First-principles data

tetragonal BaCdPt [P4/nmm, #129] | HSE | calculated band-gap energy: 0.00 eV
MoN2F5 [Immm] | r2SCAN+U+rVV10 | calculated band-gap energy: 1.55 eV
Pb2TeSe6 [C2/m] | HSEsol | calculated band-gap energy: 0.00 eV
C14H16O3 [P21/m] | HSE | calculated band-gap energy: 2.83 eV
orthorhombic TiGeO4 [Cmmm, #65] | HSE | calculated band-gap energy: 2.90 eV
Mg2MoO5 [Cmcm], at 15 GPa | DD-r2SCANH | calculated band-gap energy: 3.64 eV
monoclinic Tm4O4(BO3)Cl [P21/c, #14] | HSE (remark: 4f levels left out) | calculated band-gap energy: 6.53 eV
monoclinic Na2Cu2CrSe4 [C2/m, #12] | HSE | calculated band-gap energy: 0.00 eV
hexagonal Ba2CuAu [P63/mmc, #194], under uniaxial strain of -1.5% in the [1-100] direction | HSE | calculated band-gap energy: 0.00 eV
monoclinic C11H21NO4 [P21, #4] | r2SCAN+rVV10 | calculated band-gap energy: 5.53 eV
tetragonal TaRhCoZn [I-4m2, #119] | HSE12+SOC | calculated band-gap energy: 0.00 eV
rhombohedral Cd6S5Te [R3, #146] | M06-SX | calculated band-gap energy: 1.93 eV
Mg36C [P-3m1], no spin | r²SCAN | calculated band-gap energy: 0.00 eV
tetragonal BaMg30FeO32 [P4/mmm, #123] | r2SCAN+U | calculated band-gap energy: 3.03 eV
B7N3P3As [Imm2], +0.8% uniaxial strain along [001] | GGA-PBEsol | calculated band-gap energy: 0.16 eV
monoclinic GaAlSe3 [Cc, #9], at the lattice parameters of GaAlS3 | HSE | calculated band-gap energy: 2.30 eV
tetragonal CdTeMoO6 [P-421m, #113], under uniaxial strain of +1% in the [110] direction | HSE | calculated band-gap energy: 4.31 eV; vs experiment: unstrained CdTeMoO6 (tetragonal, P-421m): band gap = 3.59 eV
AlBN2 [R3m], +1.5% uniaxial strain along [0001] | HSE | calculated band-gap energy: 4.09 eV
monoclinic KPb2MnBr8 [P2/m, #10] | HSE | calculated band-gap energy: 0.00 eV
WC-type hafnium monosulfide(11-20) [P-6m2, #187], 11.7 Å thick film | r²SCAN | calculated band-gap energy: 0.00 eV
monoclinic TiSn3Te8 [P2/m, #10] | HSE | calculated band-gap energy: 0.00 eV
ZnInAlTe4 [I-4, #82], random substitutional alloy | HSE | calculated band-gap energy: 2.09 eV
LiScSn2O6 [R3] | MGGAC | calculated band-gap energy: 3.85 eV
tetragonal CoIr3 [I4/mmm, #139] | HSE | calculated band-gap energy: 0.00 eV